{"formula": "InAu", "sg": "No. 11", "xc": "DFT (r2SCAN)", "unit cell volume (4 atoms) [Å³]": 84.32}
{"formula": "Cs₃TeH", "sg": "No. 221", "xc": "DFT (PBEsol)", "unit cell volume (Z = 1) [Å³]": 194.1}
{"formula": "Fe2CoPt2Ni3", "sg": "Pmmm", "xc": "DFT (PBEsol)", "unit cell volume [Å³]": 95.48, "number of atoms in the cell": 8}
{"formula": "Cu₂AgRu", "sg": "No. 156", "xc": "DFT (r2SCAN)", "unit cell volume [Å³]": 54.37, "number of formula units Z": 1}
{"formula": "TaB", "sg": "No. 63", "xc": "DFT (r2SCAN)", "unit cell volume [Å³]": 89.82, "number of formula units Z": 4}
{"formula": "AgCu₄", "sg": "No. 87", "xc": "SevenNet-l3i5 (machine-learned potential)", "unit cell volume (Z = 2) [Å³]": 131.2}
{"formula": "AuCuTl₂I₆", "sg": "No. 139", "xc": "vdW-DF-C09", "unit cell volume [Å³]": 689.9, "number of formula units Z": 2}
{"formula": "HgHfF6", "sg": "R-3", "xc": "PET-MAD-S 1.6 (machine-learned potential)", "remark": "doubtful: it relaxed to a cell whose proportions differ from the given one's by over 8%", "unit cell volume (hexagonal axes) [Å³]": 390.2, "number of atoms in the cell": 24}
{"formula": "RbB₂F₇", "sg": "No. 13", "xc": "r²SCAN+rVV10", "unit cell volume (20 atoms) [Å³]": 302.6, "volume per atom [Å³]": 15.13}
{"formula": "InB₅N₆", "sg": "No. 155", "xc": "PBE+D3(BJ)", "unit cell volume (hexagonal axes) [Å³]": 362.7, "number of formula units Z": 3}
{"formula": "TiZr₂N₄", "sg": "No. 166", "xc": "r²SCAN+rVV10", "unit cell volume (hexagonal axes, 21 atoms) [Å³]": 242.6}
{"formula": "W₂TaTiSi₂", "sg": "No. 42", "xc": "MACE-MPA-0 (machine-learned potential)", "unit cell volume [Å³]": 360.0, "number of formula units Z": 4}
{"formula": "In₂Au", "sg": "No. 225", "xc": "DFT (r2SCAN)", "unit cell volume [Å³]": 284.3, "number of formula units Z": 4}
{"formula": "Al₆Co₅Fe", "sg": "No. 65", "xc": "r²SCAN+rVV10", "unit cell volume (Z = 2) [Å³]": 268.9}
{"formula": "MoW₃S₄Te₄", "sg": "No. 156", "xc": "r²SCAN+D3(BJ)", "unit cell volume [Å³]": 257.0, "number of formula units Z": 1}
{"formula": "ScTi2InC", "sg": "P4/mmm", "xc": "DFT (PBEsol)", "unit cell volume (5 atoms) [Å³]": 79.23}
{"formula": "Cu₄Zr₃Si₂", "sg": "No. 189", "xc": "SevenNet-0 (machine-learned potential)", "unit cell volume [Å³]": 141.0, "number of formula units Z": 1}
{"formula": "ZnMgO₂", "sg": "No. 156", "xc": "PET-MAD-S 1.6 (machine-learned potential)", "unit cell volume [Å³]": 47.16, "number of formula units Z": 1, "volume per atom [Å³]": 11.79}
{"formula": "SnInV₄Nb₂", "sg": "No. 38", "xc": "DFT (r2SCAN)", "unit cell volume (Z = 2) [Å³]": 269.8, "volume per atom [Å³]": 16.86}
{"formula": "PbSr₃O₄", "sg": "No. 38", "xc": "r²SCAN+rVV10", "unit cell volume (Z = 2) [Å³]": 274.8, "volume per atom [Å³]": 17.17}
{"formula": "Pb₃Sn₅Si₂", "sg": "No. 44", "xc": "SCAN", "unit cell volume (Z = 2) [Å³]": 668.4}
{"formula": "Ag6Cu", "sg": "R-3", "xc": "EAM (force field)", "unit cell volume (hexagonal axes) [Å³]": 346.1, "number of atoms in the cell": 21}
{"formula": "ZnCdMg₂O₄", "sg": "No. 99", "xc": "MACE-MPA-0 (machine-learned potential)", "unit cell volume [Å³]": 88.82, "number of formula units Z": 1}
{"formula": "Ga₅As₃Se₃", "sg": "No. 25", "xc": "DFT (r2SCAN)", "unit cell volume (Z = 1) [Å³]": 264.4, "volume per atom [Å³]": 24.04}